Task: estimate the r2SCAN result for tetragonal TcIrSi3 in P-4c2, tetragonal.
Answer: elastic shear modulus 126 GPa and Young's modulus E 319 GPa

Q: What does r2SCAN give for hexagonal ScAlCO in P6_3mc, hexagonal?
A: The elastic shear modulus is 128 GPa and the Young's modulus E is 312 GPa.

Q: What does r2SCAN+rVV10 give for monoclinic AgAuS in P2_1/m, monoclinic?
A: The elastic shear modulus is 12 GPa and the Young's modulus E is 33 GPa.

Task: estimate the r2SCAN result for hexagonal YNiP in P-6m2, hexagonal.
Answer: elastic shear modulus 72.0 GPa, Young's modulus E 183 GPa, Poisson's ratio σ 0.27, calculated density 5.85 g/cc, bulk modulus (K) 130 GPa and elastic anisotropy index Aᵁ 0.10

Q: What does r2SCAN give for cubic LiMg3Cu4Sb4 in P-43m, cubic?
A: The elastic shear modulus is 46 GPa and the Young's modulus E is 114 GPa.

Q: What does r2SCAN give for PdSbAs in P213?
A: The elastic shear modulus is 47.1 GPa, the Young's modulus E is 123 GPa, the Poisson's ratio σ is 0.31, the calculated density is 8.13 g/cc, the bulk modulus (K) is 108 GPa and the elastic anisotropy index Aᵁ is 0.62.

Task: estimate the r2SCAN+rVV10 result for monoclinic Ba3Pd4Bi2 in C2/m, monoclinic.
Answer: elastic shear modulus 19.4 GPa, Young's modulus E 52.2 GPa, Poisson's ratio σ 0.34, calculated density 8.36 g/cc, bulk modulus (K) 54.5 GPa and elastic anisotropy index Aᵁ 1.6

Q: What does r2SCAN give for Zr2InAl2 in P4/mbm?
A: The elastic shear modulus is 68.4 GPa, the Young's modulus E is 169 GPa, the Poisson's ratio σ is 0.23, the calculated density is 5.85 g/cc, the bulk modulus (K) is 106 GPa and the elastic anisotropy index Aᵁ is 0.81.

Task: estimate the r2SCAN result for orthorhombic Y2Ga2GeSi in Amm2, orthorhombic.
Answer: elastic shear modulus 47.9 GPa, Young's modulus E 120 GPa, Poisson's ratio σ 0.26, calculated density 5.77 g/cc, bulk modulus (K) 82.7 GPa and elastic anisotropy index Aᵁ 0.41

Q: What does r2SCAN give for Y3Fe8Co in R-3m?
A: The elastic shear modulus is 55.9 GPa, the Young's modulus E is 144 GPa, the Poisson's ratio σ is 0.29, the calculated density is 6.84 g/cc, the bulk modulus (K) is 114 GPa and the elastic anisotropy index Aᵁ is 0.10.

Task: estimate the r2SCAN result for monoclinic Ag2BiO4 in P2/m, monoclinic.
Answer: elastic shear modulus 21 GPa and Young's modulus E 50 GPa

Task: estimate the r2SCAN result for tetragonal VPt9Ga2 in P4/mmm, tetragonal.
Answer: elastic shear modulus 85.4 GPa, Young's modulus E 229 GPa, Poisson's ratio σ 0.34, calculated density 18.1 g/cc, bulk modulus (K) 243 GPa and elastic anisotropy index Aᵁ 0.12

Task: estimate the r2SCAN+rVV10 result for monoclinic Y4GeAsTe2 in P2/m, monoclinic.
Answer: elastic shear modulus 46.8 GPa, Young's modulus E 115 GPa, Poisson's ratio σ 0.23, calculated density 5.83 g/cc, bulk modulus (K) 71.2 GPa and elastic anisotropy index Aᵁ 0.76

Task: estimate the r2SCAN result for monoclinic Ca2ScRuO6 in P2_1/c, monoclinic.
Answer: elastic shear modulus 90.8 GPa, Young's modulus E 231 GPa, Poisson's ratio σ 0.27, calculated density 4.52 g/cc, bulk modulus (K) 169 GPa and elastic anisotropy index Aᵁ 0.15

Task: estimate the r2SCAN result for tetragonal TiTa2W5 in I4/mmm, tetragonal.
Answer: elastic shear modulus 73.6 GPa, Young's modulus E 202 GPa, Poisson's ratio σ 0.37, calculated density 16.9 g/cc, bulk modulus (K) 258 GPa and elastic anisotropy index Aᵁ 0.07

Task: estimate the r2SCAN result for tetragonal Ra2InO3Cl in P4/nmm, tetragonal.
Answer: elastic shear modulus 32.0 GPa, Young's modulus E 82.9 GPa, Poisson's ratio σ 0.29, calculated density 7.52 g/cc, bulk modulus (K) 65.0 GPa and elastic anisotropy index Aᵁ 0.70

Q: What does r2SCAN give for cubic ScCoNiGa in F-43m, cubic?
A: The elastic shear modulus is 76.4 GPa, the Young's modulus E is 193 GPa, the Poisson's ratio σ is 0.26, the calculated density is 7.14 g/cc, the bulk modulus (K) is 137 GPa and the elastic anisotropy index Aᵁ is 0.30.

Q: What does r2SCAN give for hexagonal HfPdP in P-62m, hexagonal?
A: The elastic shear modulus is 71.5 GPa, the Young's modulus E is 189 GPa, the Poisson's ratio σ is 0.32, the calculated density is 11.1 g/cc, the bulk modulus (K) is 174 GPa and the elastic anisotropy index Aᵁ is 0.11.

Q: What does r2SCAN give for orthorhombic Ca2YAu3 in Cmmm, orthorhombic?
A: The elastic shear modulus is 26.4 GPa, the Young's modulus E is 69.8 GPa, the Poisson's ratio σ is 0.32, the calculated density is 9.04 g/cc, the bulk modulus (K) is 65.5 GPa and the elastic anisotropy index Aᵁ is 0.03.

Q: What does r2SCAN give for orthorhombic ZrTi2Mn in Immm, orthorhombic?
A: The elastic shear modulus is 63.5 GPa, the Young's modulus E is 164 GPa, the Poisson's ratio σ is 0.29, the calculated density is 6.00 g/cc, the bulk modulus (K) is 132 GPa and the elastic anisotropy index Aᵁ is 0.29.

Q: What does r2SCAN+rVV10 give for monoclinic In3AsS3 in Cm, monoclinic?
A: The elastic shear modulus is 15 GPa and the Young's modulus E is 39 GPa.

Task: estimate the r2SCAN result for BaSrGe3 in Cmcm.
Answer: elastic shear modulus 20.0 GPa, Young's modulus E 51.0 GPa, Poisson's ratio σ 0.28, calculated density 5.12 g/cc, bulk modulus (K) 34.8 GPa and elastic anisotropy index Aᵁ 1.8

Task: estimate the r2SCAN result for V12CrSn3 in Pmmm.
Answer: elastic shear modulus 67.4 GPa, Young's modulus E 172 GPa, Poisson's ratio σ 0.28, calculated density 7.20 g/cc, bulk modulus (K) 128 GPa and elastic anisotropy index Aᵁ 0.36

Task: estimate the r2SCAN result for V5W4Rh in P4/mmm.
Answer: elastic shear modulus 73.1 GPa, Young's modulus E 200 GPa, Poisson's ratio σ 0.37, calculated density 12.7 g/cc, bulk modulus (K) 257 GPa and elastic anisotropy index Aᵁ 0.57

Task: estimate the r2SCAN result for Ca3Ga4 in Immm.
Answer: elastic shear modulus 21 GPa and Young's modulus E 54 GPa

Q: What does r2SCAN give for trigonal ScMg2Rh3 in P-3m1, trigonal?
A: The elastic shear modulus is 65 GPa and the Young's modulus E is 168 GPa.

Q: What does r2SCAN+rVV10 give for orthorhombic Rb4Mg3Hg3Te8 in I222, orthorhombic?
A: The elastic shear modulus is 9 GPa and the Young's modulus E is 23 GPa.

Task: estimate the r2SCAN+rVV10 result for Ba5AuP2O in Cmc21.
Answer: elastic shear modulus 12.2 GPa, Young's modulus E 32.7 GPa, Poisson's ratio σ 0.34, calculated density 5.79 g/cc, bulk modulus (K) 32.3 GPa and elastic anisotropy index Aᵁ 2.5

Q: What does r2SCAN give for Cs2B12Cl12 in R-3?
A: The elastic shear modulus is 3.2 GPa, the Young's modulus E is 8.4 GPa, the Poisson's ratio σ is 0.29, the calculated density is 2.23 g/cc, the bulk modulus (K) is 6.4 GPa and the elastic anisotropy index Aᵁ is 0.54.

Q: What does r2SCAN+rVV10 give for rhombohedral WBSe in R-3m, rhombohedral?
A: The elastic shear modulus is 50 GPa and the Young's modulus E is 126 GPa.

Task: estimate the r2SCAN result for ZrNiIr in P63/mmc.
Answer: elastic shear modulus 71 GPa and Young's modulus E 192 GPa

Task: estimate the r2SCAN result for cubic ErMnNi4 in F-43m, cubic.
Answer: elastic shear modulus 64.7 GPa, Young's modulus E 170 GPa, Poisson's ratio σ 0.31, calculated density 9.48 g/cc, bulk modulus (K) 153 GPa and elastic anisotropy index Aᵁ 0.11